First-principles data

crystal & symmetry & case & method & valence band maximum below the vacuum level [eV] \\
\hline
H6LaO6P3 & #2 & (101) facet, H (out of H2O) termination above PO, H, H, H, HO (out of H2O) and PO, from the bulk band edges & HSE06 & 7.3 \\